Calculated properties

When KZrAsO5 [C2/c] is calculated with r2SCAN, the lowest zone-center optical phonon frequency (negative if imaginary) is 68.08 1/cm, the average high-frequency dielectric constant is 3.374 and the n_avg (long-wavelength limit, mean over directions) is 1.837.
When InB3N4 [Cm] is calculated with PBEsol, the lowest zone-center optical phonon frequency (negative if imaginary) is 156.5 1/cm.
We ran HSE12 on Ba2HFCl2 [P-4m2] (on the lattice of Sr2HFCl2) and found that its lowest zone-center optical phonon frequency (negative if imaginary) is 88.25 1/cm.
When YAl2 [P6/mmm] (+2% biaxial strain in the (0001) plane) is calculated with PBEsol, the lowest zone-center optical phonon frequency (negative if imaginary) is 157.0 1/cm.
When Al5P2As2Sb [R3m] (at 1.5 GPa) is calculated with r2SCAN, the lowest zone-center optical phonon frequency (negative if imaginary) is 47.81 1/cm.
When SrS [R3m] is calculated with r2SCAN, the lowest zone-center optical phonon frequency (negative if imaginary) is 93.59 1/cm, the lattice thermal conductivity (κxx + κyy + κzz)/3 at 300 K is 5.776 W/mK, the lattice thermal conductivity perpendicular to the c axis at 300 K is 5.999 W/mK, the c-axis phonon thermal conductivity κph at T = 300 K is 5.330 W/mK and the average lattice thermal conductivity of the isotopically pure crystal at 300 K is 5.809 W/mK.
When Y3Al2InN6 [C2/m] is calculated with PET-MAD-S 1.6 (machine-learned potential), the lowest zone-center optical phonon frequency (negative if imaginary) is -328.2 1/cm.
When ScSi2 [Cmcm] is calculated with PET-OMat-S (machine-learned potential), the lowest zone-center optical phonon frequency (negative if imaginary) is 147.7 1/cm.
We ran PBEsol on VMnF6 [R-3] and found that its lowest zone-center optical phonon frequency (negative if imaginary) is 102.9 1/cm.
We ran rVV10 on AlCuCOCl4 [P-1] (+0.5% uniaxial strain along [100]) and found that its lowest zone-center optical phonon frequency (negative if imaginary) is 30.21 1/cm.
When FeTe [P63/mmc] (on the lattice of PdTe) is calculated with CHGNet 0.3.0 (machine-learned potential), the lowest zone-center optical phonon frequency (negative if imaginary) is -104.8 1/cm.
We ran MACE-MPA-0 (machine-learned potential) on Y3CuS6 [P-1] and found that its lowest zone-center optical phonon frequency (negative if imaginary) is 51.71 1/cm.
When CdTl2F4 [I4/mmm] is calculated with PET-MAD-S 1.6 (machine-learned potential), the lowest zone-center optical phonon frequency (negative if imaginary) is -39.17 1/cm.
When CuSr [R-3m] is calculated with r2SCAN, the lowest zone-center optical phonon frequency (negative if imaginary) is 68.44 1/cm.
When BaCaNb2B8 [Immm] is calculated with PET-OMat-S (machine-learned potential), the lowest zone-center optical phonon frequency (negative if imaginary) is 92.23 1/cm.
We ran HISS+SOC on HfRu2B2 [I4/mmm] (remark: doubtful: this method may have relaxed the cell to another structure than the given one) and found that its lowest zone-center optical phonon frequency (negative if imaginary) is 43.48 1/cm.